Q: What does r²SCAN give for Rh5Mn3 (Amm2, orthorhombic)?
A: The saturation magnetisation μ_0M_s is 0.35 T and the spin polarization P at the Fermi energy is 34 %.

Q: What does r²SCAN give for ZrCrN2 (Pnma, orthorhombic)?
A: The G is 168 GPa and the Young's modulus is 410 GPa.

Task: estimate the r2SCAN+rVV10 result for Y2H2Br3Cl (P3m1, trigonal).
Answer: average Bader volume of Y 13.7 Å3, average Bader volume of H 7.5 Å3, average Bader volume of Br 33.1 Å3 and average Bader volume of Cl 29.3 Å3

Q: What does HSE give for a CoCa2Si2O7(110) slab (P-421m, tetragonal) (outermost layer Ca, subsurface 2 O, from the bulk band edges)?
A: The surface electron affinity χ is 1.16 eV.

Q: What does r2SCAN+U give for Ba3CrO5 (I4/mcm)?
A: The EFG V_zz (Cr) is -2.80 ×10²¹ V/m², the asymmetry parameter of the electric field gradient at Cr is 0.00, the magnitude of e²qQ/h at the Cr site is 10.1 MHz and the highest zero-field quadrupole resonance frequency of the Cr nuclei is 5.07 MHz.

Task: estimate the r²SCAN result for Al8Ag3La3 (Immm, orthorhombic).
Answer: real part of the dielectric function at 633 nm 0.40 and absorptive part ε_2 of the complex permittivity for 633 nm light 29

Task: estimate the r²SCAN result for Au5TiSc4 (P4/mmm, tetragonal).
Answer: bulk modulus 120 GPa

Q: What does HSE06+SOC give for hole-type charge carriers in HgP2 (Pna21, orthorhombic)?
A: The peak τ-scaled power factor σS²/τ at 300 K is 17 ×10¹⁰ W/(m K² s), the peak τ-scaled power factor σS²/τ at 600 K is 50 ×10¹⁰ W/(m K² s) and the peak τ-scaled power factor σS²/τ at 900 K is 76 ×10¹⁰ W/(m K² s).

Q: What does r2SCAN+SOC give for conduction electrons in TiSe3 (P21/m, monoclinic) (remark: The undoped crystal's own electrons and holes change the coefficient by 10 μV/K or more up to 10¹⁹ per cm³ at 300 K, up to 10²⁰ at 600 K and up to 10²⁰ at 900 K, and the second set's often at heavier doping and lower temperature too. Those values hang on the gap, and on giving electrons and holes the same relaxation time. r2SCAN usually makes a gap too narrow. HSE06 gives these bands a gap of 0.46 eV)?
A: The peak τ-scaled power factor σS²/τ at 300 K is 33 ×10¹⁰ W/(m K² s), the peak τ-scaled power factor σS²/τ at 600 K is 82 ×10¹⁰ W/(m K² s) and the peak τ-scaled power factor σS²/τ at 900 K is 130 ×10¹⁰ W/(m K² s).

Task: estimate the r²SCAN result for SnLu4C2Sb (P-6m2, hexagonal) (lattice fixed to that of Sc4SnC2Sb) (remark: without LO-TO splitting).
Answer: ω_max(Γ) 571 1/cm

Task: estimate the r²SCAN result for an Ir3Th7(10-11) slab (P63mc, hexagonal) (outermost layer Th, subsurface Th4Ir2).
Answer: work function 3.12 eV

Q: What does r²SCAN give for Ir3Rh3Hf2 (Pmmm, orthorhombic)?
A: The asymmetry parameter of the electric field gradient at Hf is 0.97.